PBEsol gives Co2MnPd8 (C2/m, monoclinic) a calculated density of 11.16 g/cm³, a mean nearest-neighbour (NN) spacing of 2.625 Å, an a of 13.70 Å, a length of lattice vector b of 3.830 Å, a c lattice constant of 6.026 Å and an interaxial angle β in the conventional cell of 105.5 deg.
PET-OMat-S (machine-learned potential) gives In2SiBi2 (C2/m) an atomic volume of 29.4 Å³ per atom.
r2SCAN predicts that Na as an interstitial at the interface of SiO2 on Si(001), graded model (1.69×10¹⁴ per cm²) (remark: includes band bending; a lone dopant may differ; an idealized interface; this method failed its lab check) has a dopant-induced potential step at the SiO2/Si interface (positive when SiO2 bands rise relative to Si) of -1.99 eV.
r2SCAN predicts that CdCrPt2 (P4/mmm, tetragonal) has a net magnetic moment μ of 0.00 Bohr magnetons per atom.
r2SCAN+rVV10 gives a perovskite CaSnO3(100)/PbSe(110) junction a work of separation of 0.76 J m⁻², a d_min (film–substrate) of 2.30 Å and an interface dipole of 0.55 eV.
r2SCAN+U shifted to the HSE06 gap gives BiFeO6Sr2 (Fm-3m, cubic) a direct optical absorption coefficient α at λ = 589 nm of 0.30 per μm and a maximum theoretical PV efficiency for a 0.5-micrometer-thick absorber (direct absorption only) of 10.5 %.
r2SCAN predicts that Mn3S6V (R3, rhombohedral) (remark: metallic, and in good metals electrons carry most of the heat) has a bulk-to-shear modulus ratio of 2.40, a speed of longitudinal sound waves of 6.07 km/s, a transverse sound velocity of 3.14 km/s, a mean acoustic wave velocity of 3.52 km/s, a θ_D of 401 K and a κ_ph,min of 1.0 W/m·K.
r2SCAN gives Sc6InS4 (Cmcm) a 3p orbital population per S atom (occupied states) of 4.7 and an E_F-referenced center of mass of the occupied S 3p partial DOS of -5.59 eV.
r2SCAN gives BiGdO3 (R-3, rhombohedral) a modulus of elasticity in shear of 36 GPa and an elastic modulus of 94 GPa.
r2SCAN+rVV10 predicts that Cs3Pu3S8Sb (R-3m, rhombohedral) has a 5p orbital population per Cs atom (occupied states) of 6.0, an E_F-referenced center of mass of the occupied Cs 5p partial DOS of -9.20 eV, a 6d orbital population per Pu atom (occupied states) of 2.1, a 5f orbital population per Pu atom (occupied states) of 5.2, an E_F-referenced center of mass of the occupied Pu 5f partial DOS of -1.28 eV and a 5s orbital population per Sb atom (occupied states) of 1.9.
r2SCAN gives Ir4SnTiZn2 (P4/mmm, tetragonal) (remark: metallic, and in good metals electrons carry most of the heat) a bulk-to-shear modulus ratio of 3.32, a speed of longitudinal sound waves of 4.65 km/s, a transverse sound velocity of 2.16 km/s, a mean acoustic wave velocity of 2.43 km/s, a θ_D of 296 K and a κ_ph,min of 0.83 W/m·K.
DD-r2SCANH with spin-orbit coupling predicts that BeMoO4 (I-4, tetragonal) has a calculated band-gap energy of 7.89 eV.
PBE0 predicts that the H–vacancy complex (H_i–V_O) in zircon-type O4SiZr has a pairing energy for V_O (q = +2) + H_i (q = +1) ⇌ (V_O–H_i) (q = +3) (positive means attraction) of -0.13 eV, a pairing energy for V_O (q = 0) + H_i (q = -1) ⇌ (V_O–H_i) (q = -1) (positive means attraction) of 0.64 eV, a pairing energy for V_O (q = -1) + H_i (q = -1) ⇌ (V_O–H_i) (q = -2) (positive means attraction) of 0.96 eV and a pairing energy for V_O (q = -2) + H_i (q = -1) ⇌ (V_O–H_i) (q = -3) (positive means attraction) of 0.76 eV.
r2SCAN predicts that In2NbTi5 (I4/mmm, tetragonal) has a resistivity–mean free path product along the worst axis of 70.5 ×10⁻¹⁶ Ω m².
r2SCAN gives Ac3AgS7Si (P6_3, hexagonal) a 3p orbital population per S atom (occupied states) of 4.7 and a centroid of the occupied S 3p PDOS (E_VBM = 0) of -1.96 eV.
r2SCAN with HSE06 band edges predicts that Hg vacancy in Mg2HgS3 (Fdd2) (remark: further charges may be stable) has a (4+/2+) thermodynamic transition level above the valence band edge of 0.23 eV, a (4+/2+) thermodynamic transition level below the conduction band edge of 2.52 eV, a (-/2-) thermodynamic transition level above the valence band edge of 1.61 eV and a (-/2-) thermodynamic transition level below the conduction band edge of 1.14 eV.
r2SCAN with HSE06 band edges gives an O vacancy (V_O) in CaIn2O4 (Fd-3m, cubic) (remark: further charges may be stable) a (2+/+) thermodynamic transition level above the valence band edge of 2.10 eV, a (2+/+) thermodynamic transition level below the conduction band edge of 1.46 eV, a (+/0) thermodynamic transition level above the valence band edge of 2.65 eV and a (+/0) thermodynamic transition level below the conduction band edge of 0.91 eV.
r2SCAN+U predicts that Fe2In2O7 (Fd-3m) has a mean on-site interatomic force constant (IFC) for Fe of 308 N/m, a mean on-site interatomic force constant (IFC) for In of 175 N/m and a mean on-site interatomic force constant (IFC) for O of 154 N/m.
r2SCAN gives Y2Pd6P3 (P-62m) an yttrium 4d density of states at the Fermi energy per eV per yttrium atom of 0.49, a palladium 4d density of states at the Fermi energy per eV per palladium atom of 0.27 and a phosphorus 3p density of states at the Fermi energy per eV per phosphorus atom of 0.34.
r2SCAN shifted to the HSE06 gap + spin-orbit coupling gives NaNpO6Sr2 (P2_1/c, monoclinic) a threshold energy for direct absorption of 1 per micrometer of 2.92 eV, a calculated E_onset − E_g of 0.01 eV, a threshold energy for direct absorption of 10 per micrometer of 4.78 eV, a direct optical absorption coefficient α at λ = 589 nm of 0.00 per μm and a maximum theoretical PV efficiency for a 0.5-micrometer-thick absorber (direct absorption only) of 4.5 %.
r2SCAN predicts that Mg3Pd2RhY3 (P-62m, hexagonal) has a principal EFG component V_zz at the Y site of 0.70 ×10²¹ V/m², an EFG asymmetry (Y) of 0.35, a principal EFG component V_zz at the Mg site of 0.70 ×10²¹ V/m², an EFG asymmetry (Mg) of 0.56, a magnitude of the Mg quadrupole coupling constant of 3.39 MHz and a highest Mg NQR frequency of 0.963 MHz.
r2SCAN+U predicts that Ge2O6Ti (C2/c, monoclinic) has a net magnetic moment μ of 0.00 Bohr magnetons per atom.
r2SCAN with HSE06 band edges predicts that N on S's site in Al5As3S3 (Pmm2) (site 2h at 0.5 0.34 0.27) (remark: further charges may be stable) has a no-phonon line energy for electron trapping by the defect in charge state 0 of 1.67 eV, a reorganization energy for electron capture by the q = 0 defect of 0.76 eV, a mean phonon energy E_ph for capture of an electron by the 0 charge state of 39 meV, a lower bound on the electron–phonon coupling strength (Huang–Rhys S) for electron capture at defect charge 0 of 19.8, a classical barrier for nonradiative electron capture in the 0 charge state of 0.27 eV and a peak emission energy E_em for electron capture at charge 0 (if radiative) of 0.90 eV.
r2SCAN+U gives TlLa2NiO6 (P21/c) a principal EFG component V_zz at the Tl site of -21.5 ×10²¹ V/m², an EFG asymmetry (Tl) of 0.23, a principal EFG component V_zz at the La site of -12.7 ×10²¹ V/m², an EFG asymmetry (La) of 0.56, a magnitude of the La quadrupole coupling constant of 63.4 MHz and a highest La NQR frequency of 13.1 MHz.